Simulation summary

* Ca1 Sc2 Te4 (P2/m, monoclinic), holes in the valence band: HSE06+SOC thermopower at 900 K for a doping level of 1e+18 cm⁻³ 146 μV K⁻¹, thermopower at 900 K for a doping level of 1e+19 cm⁻³ 303 μV K⁻¹, thermopower at 900 K for a doping level of 1e+20 cm⁻³ 163 μV K⁻¹
* C12H10Cl2HgN2O4 (P-1, triclinic), holes in the valence band: r2SCAN+SOC thermopower at 900 K for a doping level of 1e+18 cm⁻³ 725 μV K⁻¹, thermopower at 900 K for a doping level of 1e+19 cm⁻³ 527 μV K⁻¹, thermopower at 900 K for a doping level of 1e+20 cm⁻³ 329 μV K⁻¹, thermopower at 900 K for a doping level of 1e+21 cm⁻³ 135 μV K⁻¹
* B2 Ba3 N4 (P2_12_12_1, orthorhombic), holes in the valence band: HSE06+SOC (remark: The holes are so heavy that they may hop rather than move in bands, which the calculation assumes) thermopower at 900 K for a doping level of 1e+18 cm⁻³ 816 μV K⁻¹, thermopower at 900 K for a doping level of 1e+19 cm⁻³ 618 μV K⁻¹, thermopower at 900 K for a doping level of 1e+20 cm⁻³ 419 μV K⁻¹, thermopower at 900 K for a doping level of 1e+21 cm⁻³ 219 μV K⁻¹
* Bi1 O4 Te1 (Cc, monoclinic), mobile electrons: HSE06+SOC thermopower at 900 K for a doping level of 1e+18 cm⁻³ -719 μV K⁻¹, thermopower at 900 K for a doping level of 1e+19 cm⁻³ -521 μV K⁻¹, thermopower at 900 K for a doping level of 1e+20 cm⁻³ -326 μV K⁻¹, thermopower at 900 K for a doping level of 1e+21 cm⁻³ -140 μV K⁻¹
* Ge1 Se2 (Fdd2, orthorhombic), holes in the valence band: r2SCAN+SOC (remark: The holes are so heavy that they may hop rather than move in bands, which the calculation assumes) thermopower at 900 K for a doping level of 1e+18 cm⁻³ 824 μV K⁻¹, thermopower at 900 K for a doping level of 1e+19 cm⁻³ 626 μV K⁻¹, thermopower at 900 K for a doping level of 1e+20 cm⁻³ 428 μV K⁻¹, thermopower at 900 K for a doping level of 1e+21 cm⁻³ 230 μV K⁻¹
* Fe2P-type BaI2, mobile electrons: HSE06+SOC thermopower at 900 K for a doping level of 1e+18 cm⁻³ -553 μV K⁻¹, thermopower at 900 K for a doping level of 1e+19 cm⁻³ -356 μV K⁻¹, thermopower at 900 K for a doping level of 1e+20 cm⁻³ -171 μV K⁻¹
* O3 S1 Zn4 (I-42m, tetragonal), holes in the valence band: HSE06+SOC thermopower at 900 K for a doping level of 1e+18 cm⁻³ 825 μV K⁻¹, thermopower at 900 K for a doping level of 1e+19 cm⁻³ 627 μV K⁻¹, thermopower at 900 K for a doping level of 1e+20 cm⁻³ 429 μV K⁻¹, thermopower at 900 K for a doping level of 1e+21 cm⁻³ 235 μV K⁻¹
* La6 Mo1 O12 (R-3, rhombohedral), holes in the valence band: r2SCAN+SOC (remark: The holes are so heavy that they may hop rather than move in bands, which the calculation assumes) thermopower at 900 K for a doping level of 1e+18 cm⁻³ 852 μV K⁻¹, thermopower at 900 K for a doping level of 1e+19 cm⁻³ 654 μV K⁻¹, thermopower at 900 K for a doping level of 1e+20 cm⁻³ 455 μV K⁻¹, thermopower at 900 K for a doping level of 1e+21 cm⁻³ 255 μV K⁻¹
* Ba2 Ga2 O7 Si1 (P2_1, monoclinic), mobile electrons: HSE06+SOC thermopower at 900 K for a doping level of 1e+18 cm⁻³ -522 μV K⁻¹, thermopower at 900 K for a doping level of 1e+19 cm⁻³ -326 μV K⁻¹, thermopower at 900 K for a doping level of 1e+20 cm⁻³ -146 μV K⁻¹
* Ag1 In3 Se5 (P1, triclinic), mobile electrons: HSE06+SOC thermopower at 900 K for a doping level of 1e+18 cm⁻³ -387 μV K⁻¹, thermopower at 900 K for a doping level of 1e+19 cm⁻³ -201 μV K⁻¹, thermopower at 900 K for a doping level of 1e+20 cm⁻³ -71 μV K⁻¹
* Ga2 Mg2 N4 Sr1 (Cm, monoclinic), holes in the valence band: HSE06+SOC thermopower at 900 K for a doping level of 1e+18 cm⁻³ 850 μV K⁻¹, thermopower at 900 K for a doping level of 1e+19 cm⁻³ 652 μV K⁻¹, thermopower at 900 K for a doping level of 1e+20 cm⁻³ 454 μV K⁻¹, thermopower at 900 K for a doping level of 1e+21 cm⁻³ 258 μV K⁻¹
* NaAlGe (P4/nmm), holes: r2SCAN+SOC (remark: The undoped crystal's own electrons and holes change the coefficient by 10 μV/K or more up to 10²⁰ per cm³ at 300 K, up to 10²¹ at 600 K and up to 10²¹ at 900 K, and the second set's often at heavier doping and lower temperature too. Those values hang on the overlap, and on giving electrons and holes the same relaxation time. r2SCAN can close a real gap. HSE06 gives these bands no gap) thermopower at 900 K for a doping level of 1e+18 cm⁻³ 50 μV K⁻¹, thermopower at 900 K for a doping level of 1e+19 cm⁻³ 52 μV K⁻¹, thermopower at 900 K for a doping level of 1e+20 cm⁻³ 61 μV K⁻¹, thermopower at 900 K for a doping level of 1e+21 cm⁻³ 74 μV K⁻¹
* Ga3 Ge2 Nb1 O14 Sr3 (P321, trigonal), mobile electrons: HSE06+SOC thermopower at 900 K for a doping level of 1e+18 cm⁻³ -678 μV K⁻¹, thermopower at 900 K for a doping level of 1e+19 cm⁻³ -480 μV K⁻¹, thermopower at 900 K for a doping level of 1e+20 cm⁻³ -286 μV K⁻¹, thermopower at 900 K for a doping level of 1e+21 cm⁻³ -114 μV K⁻¹
* Ca1 Cu2 F8 (I422, tetragonal), mobile electrons: r2SCAN+SOC thermopower at 900 K for a doping level of 1e+18 cm⁻³ -838 μV K⁻¹, thermopower at 900 K for a doping level of 1e+19 cm⁻³ -645 μV K⁻¹, thermopower at 900 K for a doping level of 1e+20 cm⁻³ -447 μV K⁻¹, thermopower at 900 K for a doping level of 1e+21 cm⁻³ -248 μV K⁻¹
* S8 Si2 Sr1 Y2 (Cc, monoclinic), holes in the valence band: HSE06+SOC (remark: The holes are so heavy that they may hop rather than move in bands, which the calculation assumes) thermopower at 900 K for a doping level of 1e+18 cm⁻³ 782 μV K⁻¹, thermopower at 900 K for a doping level of 1e+19 cm⁻³ 584 μV K⁻¹, thermopower at 900 K for a doping level of 1e+20 cm⁻³ 386 μV K⁻¹, thermopower at 900 K for a doping level of 1e+21 cm⁻³ 191 μV K⁻¹
* Al(OH)2Br·2H2O (C2/c, monoclinic), mobile electrons: r2SCAN+SOC thermopower at 900 K for a doping level of 1e+18 cm⁻³ -532 μV K⁻¹, thermopower at 900 K for a doping level of 1e+19 cm⁻³ -335 μV K⁻¹, thermopower at 900 K for a doping level of 1e+20 cm⁻³ -154 μV K⁻¹
* Ba2 Sn1 (Pnma, orthorhombic), holes in the valence band: r2SCAN+SOC (remark: The undoped crystal's own electrons and holes change the coefficient by 10 μV/K or more up to 10¹⁹ per cm³ at 600 K and up to 10²⁰ at 900 K, and the second set's often at heavier doping and lower temperature too. Those values, of which some even have their sign reversed, hang on the gap, and on giving electrons and holes the same relaxation time. r2SCAN usually makes a gap too narrow. HSE06 gives these bands a gap of 0.38 eV) thermopower at 900 K for a doping level of 1e+18 cm⁻³ -66 μV K⁻¹, thermopower at 900 K for a doping level of 1e+20 cm⁻³ 207 μV K⁻¹, thermopower at 900 K for a doping level of 1e+21 cm⁻³ 109 μV K⁻¹
* Mg2 Nb1 O6 Sc1 (R3, rhombohedral), mobile electrons: HSE06+SOC thermopower at 900 K for a doping level of 1e+18 cm⁻³ -879 μV K⁻¹, thermopower at 900 K for a doping level of 1e+19 cm⁻³ -681 μV K⁻¹, thermopower at 900 K for a doping level of 1e+20 cm⁻³ -483 μV K⁻¹, thermopower at 900 K for a doping level of 1e+21 cm⁻³ -285 μV K⁻¹
* MgGa2SiN4 (I-42m), holes: HSE06+SOC thermopower at 900 K for a doping level of 1e+18 cm⁻³ 839 μV K⁻¹, thermopower at 900 K for a doping level of 1e+19 cm⁻³ 641 μV K⁻¹, thermopower at 900 K for a doping level of 1e+20 cm⁻³ 444 μV K⁻¹, thermopower at 900 K for a doping level of 1e+21 cm⁻³ 256 μV K⁻¹
* B1 Bi1 S4 Sr1 (C2/m, monoclinic), holes in the valence band: HSE06+SOC thermopower at 900 K for a doping level of 1e+18 cm⁻³ 648 μV K⁻¹, thermopower at 900 K for a doping level of 1e+19 cm⁻³ 450 μV K⁻¹, thermopower at 900 K for a doping level of 1e+20 cm⁻³ 258 μV K⁻¹, thermopower at 900 K for a doping level of 1e+21 cm⁻³ 98 μV K⁻¹
* Ga2 Ge1 Te1 (I-42d, tetragonal), holes in the valence band: HSE06+SOC thermopower at 900 K for a doping level of 1e+18 cm⁻³ 582 μV K⁻¹, thermopower at 900 K for a doping level of 1e+19 cm⁻³ 395 μV K⁻¹, thermopower at 900 K for a doping level of 1e+20 cm⁻³ 216 μV K⁻¹, thermopower at 900 K for a doping level of 1e+21 cm⁻³ 91 μV K⁻¹
* As3 Sb1 Sn2 Zn2 (C2, monoclinic), holes in the valence band: HSE06+SOC thermopower at 900 K for a doping level of 1e+18 cm⁻³ 137 μV K⁻¹, thermopower at 900 K for a doping level of 1e+19 cm⁻³ 366 μV K⁻¹, thermopower at 900 K for a doping level of 1e+20 cm⁻³ 205 μV K⁻¹, thermopower at 900 K for a doping level of 1e+21 cm⁻³ 90 μV K⁻¹
* Al2 N3 Y1 (Cmc2_1, orthorhombic), mobile electrons: r2SCAN+SOC thermopower at 900 K for a doping level of 1e+18 cm⁻³ -593 μV K⁻¹, thermopower at 900 K for a doping level of 1e+19 cm⁻³ -396 μV K⁻¹, thermopower at 900 K for a doping level of 1e+20 cm⁻³ -207 μV K⁻¹, thermopower at 900 K for a doping level of 1e+21 cm⁻³ -73 μV K⁻¹
* Ba5 Bi2 O2 (P4/mmm, tetragonal), mobile electrons: r2SCAN+SOC (remark: The undoped crystal's own electrons and holes change the coefficient by 10 μV/K or more up to 10¹⁸ per cm³ at 300 K, up to 10¹⁹ at 600 K and up to 10²⁰ at 900 K, and the second set's often at heavier doping and lower temperature too. Those values, of which some even have their sign reversed, hang on the gap, and on giving electrons and holes the same relaxation time. r2SCAN usually makes a gap too narrow. HSE06 gives these bands a gap of 0.16 eV) thermopower at 900 K for a doping level of 1e+19 cm⁻³ -45 μV K⁻¹, thermopower at 900 K for a doping level of 1e+20 cm⁻³ -123 μV K⁻¹
* WGe2 (I4/mmm), holes: r2SCAN+SOC (remark: The undoped crystal's own electrons and holes change the coefficient by 10 μV/K or more up to 10²¹ per cm³ at 300 K, up to 10²¹ at 600 K and up to 10²¹ at 900 K, and the second set's often at heavier doping and lower temperature too. Those values, of which some even have their sign reversed, hang on the overlap, and on giving electrons and holes the same relaxation time. HSE06 gives these bands no gap) thermopower at 900 K for a doping level of 1e+18 cm⁻³ -18 μV K⁻¹, thermopower at 900 K for a doping level of 1e+19 cm⁻³ -18 μV K⁻¹, thermopower at 900 K for a doping level of 1e+20 cm⁻³ -16 μV K⁻¹, thermopower at 900 K for a doping level of 1e+21 cm⁻³ 3 μV K⁻¹
* Al1 H1 O4 Sr3 (I4/mcm, tetragonal), holes in the valence band: HSE06+SOC thermopower at 900 K for a doping level of 1e+18 cm⁻³ 752 μV K⁻¹, thermopower at 900 K for a doping level of 1e+19 cm⁻³ 555 μV K⁻¹, thermopower at 900 K for a doping level of 1e+20 cm⁻³ 360 μV K⁻¹, thermopower at 900 K for a doping level of 1e+21 cm⁻³ 186 μV K⁻¹
* SrB4O6F2 (P-1), holes: r2SCAN+SOC (remark: The holes are so heavy that they may hop rather than move in bands, which the calculation assumes) thermopower at 900 K for a doping level of 1e+18 cm⁻³ 846 μV K⁻¹, thermopower at 900 K for a doping level of 1e+19 cm⁻³ 648 μV K⁻¹, thermopower at 900 K for a doping level of 1e+20 cm⁻³ 449 μV K⁻¹, thermopower at 900 K for a doping level of 1e+21 cm⁻³ 248 μV K⁻¹
* Ca3SiO4Br2 (P-1), electrons: HSE06+SOC thermopower at 900 K for a doping level of 1e+18 cm⁻³ -517 μV K⁻¹, thermopower at 900 K for a doping level of 1e+19 cm⁻³ -321 μV K⁻¹, thermopower at 900 K for a doping level of 1e+20 cm⁻³ -145 μV K⁻¹
* Ag2 Ba1 S3 Sn1 Te1 (P1, triclinic), mobile electrons: HSE06+SOC thermopower at 900 K for a doping level of 1e+18 cm⁻³ -584 μV K⁻¹, thermopower at 900 K for a doping level of 1e+19 cm⁻³ -390 μV K⁻¹, thermopower at 900 K for a doping level of 1e+20 cm⁻³ -224 μV K⁻¹, thermopower at 900 K for a doping level of 1e+21 cm⁻³ -104 μV K⁻¹
* Pb2O(CO3) (P212121), electrons: HSE06+SOC thermopower at 900 K for a doping level of 1e+18 cm⁻³ -738 μV K⁻¹, thermopower at 900 K for a doping level of 1e+19 cm⁻³ -540 μV K⁻¹, thermopower at 900 K for a doping level of 1e+20 cm⁻³ -342 μV K⁻¹, thermopower at 900 K for a doping level of 1e+21 cm⁻³ -150 μV K⁻¹
* SrBiO3 (R3), holes: HSE06+SOC (remark: The holes are so heavy that they may hop rather than move in bands, which the calculation assumes) thermopower at 900 K for a doping level of 1e+18 cm⁻³ 850 μV K⁻¹, thermopower at 900 K for a doping level of 1e+19 cm⁻³ 652 μV K⁻¹, thermopower at 900 K for a doping level of 1e+20 cm⁻³ 453 μV K⁻¹, thermopower at 900 K for a doping level of 1e+21 cm⁻³ 251 μV K⁻¹
* O12 Se1 Y6 (R-3, rhombohedral), mobile electrons: r2SCAN+SOC thermopower at 900 K for a doping level of 1e+18 cm⁻³ -656 μV K⁻¹, thermopower at 900 K for a doping level of 1e+19 cm⁻³ -459 μV K⁻¹, thermopower at 900 K for a doping level of 1e+20 cm⁻³ -265 μV K⁻¹, thermopower at 900 K for a doping level of 1e+21 cm⁻³ -100 μV K⁻¹